| Crystal | Space group | Functional | Remark | Result |
|---|---|---|---|---|
| SiTe3 | Pnma | r²SCAN+rVV10 | elastically unstable | elastic stiffness C44 8.5 GPa; elastic stiffness C55 10.9 GPa; elastic stiffness C66 -10.1 GPa |
| orthorhombic CaTiO₃ | - | r2SCAN | - | elastic stiffness C44 114 GPa; elastic stiffness C55 112 GPa; elastic stiffness C66 127 GPa |
| orthorhombic Cu1 Pd2 Sr2 | Immm, orthorhombic | r2SCAN | - | elastic stiffness C11 107 GPa; elastic stiffness C12 57.4 GPa; elastic stiffness C13 32.2 GPa; elastic stiffness C22 94.9 GPa; elastic stiffness C23 33.1 GPa; elastic stiffness C33 96.6 GPa |
| triclinic Cr3 Mg1 O24 S3 Se3 | P1, triclinic | r²SCAN+U | - | elastic stiffness C11 97.9 GPa; elastic stiffness C12 24.5 GPa; elastic stiffness C13 40.5 GPa; elastic stiffness C22 100 GPa; elastic stiffness C23 41.6 GPa; elastic stiffness C33 90.6 GPa |
| Ti6GeSb2 | P-62m | r2SCAN | - | elastic stiffness C11 215 GPa; elastic stiffness C12 107 GPa; elastic stiffness C13 80.3 GPa; elastic stiffness C33 186 GPa; elastic stiffness C44 67.3 GPa |
| tetragonal Cr4 V3 W1 | P4/mmm, tetragonal | r2SCAN | - | elastic stiffness C11 359 GPa; elastic stiffness C12 81.5 GPa; elastic stiffness C13 82.1 GPa; elastic stiffness C33 322 GPa; elastic stiffness C44 53.0 GPa; elastic stiffness C66 62.6 GPa |
| tetragonal Cr1 Pt6 Ta1 | P4/mmm, tetragonal | r2SCAN | - | elastic stiffness C11 351 GPa; elastic stiffness C12 204 GPa; elastic stiffness C13 201 GPa; elastic stiffness C33 349 GPa; elastic stiffness C44 131 GPa; elastic stiffness C66 139 GPa |
| TiTaNb6 | Amm2 | r2SCAN | - | elastic stiffness C11 211 GPa; elastic stiffness C12 141 GPa; elastic stiffness C13 157 GPa; elastic stiffness C22 239 GPa; elastic stiffness C23 127 GPa; elastic stiffness C33 210 GPa |
| tetragonal Al1 Cu1 Zr4 | I422, tetragonal | r2SCAN | - | elastic stiffness C11 179 GPa; elastic stiffness C12 64.9 GPa; elastic stiffness C13 83.9 GPa; elastic stiffness C33 159 GPa; elastic stiffness C44 14.5 GPa; elastic stiffness C66 57.0 GPa |
| monoclinic La2 O6 W1 | P2₁/c, monoclinic | r2SCAN | - | elastic stiffness C11 131 GPa; elastic stiffness C12 74.9 GPa; elastic stiffness C13 29.8 GPa; elastic stiffness C22 163 GPa; elastic stiffness C23 70.8 GPa; elastic stiffness C33 69.1 GPa |
| monoclinic C₁₂H₁₇NO₄S | P2₁, monoclinic | r²SCAN+rVV10 | - | elastic stiffness C11 21.8 GPa; elastic stiffness C12 4.8 GPa; elastic stiffness C13 8.9 GPa; elastic stiffness C22 19.5 GPa; elastic stiffness C23 11.4 GPa; elastic stiffness C33 23.8 GPa |
| hexagonal Au1 Sn2 Sr2 Zn1 | P6̄m2, hexagonal | r2SCAN | - | elastic stiffness C11 103 GPa; elastic stiffness C12 45.0 GPa; elastic stiffness C13 27.6 GPa; elastic stiffness C33 46.4 GPa; elastic stiffness C44 24.6 GPa |
| monoclinic Ag3 F6 Rh1 | C2/m, monoclinic | r2SCAN | - | elastic stiffness C44 5.7 GPa; elastic stiffness C55 25.3 GPa; elastic stiffness C66 10.0 GPa; elastic stiffness C15 -20.1 GPa; elastic stiffness C25 -13.3 GPa; elastic stiffness C35 -17.1 GPa |
| monoclinic As1 Au1 Si1 | C2, monoclinic | r2SCAN | - | elastic stiffness C11 92.1 GPa; elastic stiffness C12 58.0 GPa; elastic stiffness C13 76.2 GPa; elastic stiffness C22 233 GPa; elastic stiffness C23 71.6 GPa; elastic stiffness C33 168 GPa |
| tetragonal H4 Na2 Pt1 | I4/mmm, tetragonal | r2SCAN | - | elastic stiffness C11 55.2 GPa; elastic stiffness C12 10.1 GPa; elastic stiffness C13 12.8 GPa; elastic stiffness C33 51.1 GPa; elastic stiffness C44 10.7 GPa; elastic stiffness C66 11.4 GPa |
| BaCaV2O7 | Pnma | r2SCAN | - | elastic stiffness C44 22.0 GPa; elastic stiffness C55 25.0 GPa; elastic stiffness C66 20.3 GPa |
| orthorhombic Ba4 Pd1 Si3 | Pmm2, orthorhombic | r2SCAN | - | elastic stiffness C11 44.9 GPa; elastic stiffness C12 20.1 GPa; elastic stiffness C13 16.2 GPa; elastic stiffness C22 64.6 GPa; elastic stiffness C23 25.1 GPa; elastic stiffness C33 46.6 GPa |
| monoclinic P5 Sc6 | C2/m, monoclinic | r2SCAN | - | elastic stiffness C46 15.4 GPa |
| hexagonal C2 Nb4 P1 Si1 | P6̄m2, hexagonal | r2SCAN | - | elastic stiffness C11 346 GPa; elastic stiffness C12 134 GPa; elastic stiffness C13 176 GPa; elastic stiffness C33 374 GPa; elastic stiffness C44 201 GPa |
| PrCoGe2 | Cmcm | r2SCAN | - | elastic stiffness C11 161 GPa; elastic stiffness C12 56.8 GPa; elastic stiffness C13 57.3 GPa; elastic stiffness C22 142 GPa; elastic stiffness C23 80.2 GPa; elastic stiffness C33 180 GPa |
| orthorhombic O1 S3 Sn4 | Pmn2₁, orthorhombic | r²SCAN+rVV10 | - | elastic stiffness C11 68.1 GPa; elastic stiffness C12 33.7 GPa; elastic stiffness C13 11.9 GPa; elastic stiffness C22 29.2 GPa; elastic stiffness C23 7.6 GPa; elastic stiffness C33 56.5 GPa |
| La2AuAs | Cmcm | r²SCAN+rVV10 | - | elastic stiffness C11 109 GPa; elastic stiffness C12 35.4 GPa; elastic stiffness C13 69.8 GPa; elastic stiffness C22 87.8 GPa; elastic stiffness C23 61.1 GPa; elastic stiffness C33 104 GPa |
| rhombohedral Mo2 Ta1 Ti2 | R3̄m, rhombohedral | r2SCAN | - | elastic stiffness C11 270 GPa; elastic stiffness C12 155 GPa; elastic stiffness C13 132 GPa; elastic stiffness C33 280 GPa; elastic stiffness C44 72.2 GPa; elastic stiffness C14 13.4 GPa |
| orthorhombic Nb4 Sn1 Ti1 | Cmmm, orthorhombic | r2SCAN | - | elastic stiffness C44 43.9 GPa; elastic stiffness C55 73.4 GPa; elastic stiffness C66 66.7 GPa |
| monoclinic Na1 O12 P4 Sm1 | P2₁/c, monoclinic | r2SCAN | - | elastic stiffness C11 125 GPa; elastic stiffness C12 27.0 GPa; elastic stiffness C13 33.2 GPa; elastic stiffness C22 107 GPa; elastic stiffness C23 10.5 GPa; elastic stiffness C33 108 GPa |
| Ba3NbAs3O | Pnma | r²SCAN+rVV10 | - | elastic stiffness C11 88.5 GPa; elastic stiffness C12 22.8 GPa; elastic stiffness C13 16.0 GPa; elastic stiffness C22 90.4 GPa; elastic stiffness C23 29.3 GPa; elastic stiffness C33 66.3 GPa |
| TaGe | Immm | r2SCAN | - | elastic stiffness C44 115 GPa; elastic stiffness C55 77.0 GPa; elastic stiffness C66 56.8 GPa |
| Pd6Si | Cmcm | r2SCAN | elastically unstable | elastic stiffness C44 69.7 GPa; elastic stiffness C55 -16.1 GPa; elastic stiffness C66 33.9 GPa |
| monoclinic La4 O8 S4 Ti3 | C2, monoclinic | r2SCAN | - | elastic stiffness C44 75.0 GPa; elastic stiffness C55 59.1 GPa; elastic stiffness C66 53.5 GPa; elastic stiffness C15 15.0 GPa; elastic stiffness C25 3.0 GPa; elastic stiffness C35 8.4 GPa |
| tetragonal Rh1 Zn8 | I4/mmm, tetragonal | r2SCAN | - | elastic stiffness C11 161 GPa; elastic stiffness C12 72.0 GPa; elastic stiffness C13 111 GPa; elastic stiffness C33 137 GPa; elastic stiffness C44 63.8 GPa; elastic stiffness C66 32.6 GPa |
| monoclinic Ca3 Ni4 Sn2 | C2/m, monoclinic | r2SCAN | - | elastic stiffness C44 47.9 GPa; elastic stiffness C55 22.3 GPa; elastic stiffness C66 25.4 GPa; elastic stiffness C15 -5.7 GPa; elastic stiffness C25 10.1 GPa; elastic stiffness C35 13.9 GPa |
| tetragonal Ga1 Ti6 Zn1 | P4/mmm, tetragonal | r2SCAN | - | elastic stiffness C11 169 GPa; elastic stiffness C12 75.3 GPa; elastic stiffness C13 85.3 GPa; elastic stiffness C33 170 GPa; elastic stiffness C44 83.6 GPa; elastic stiffness C66 79.8 GPa |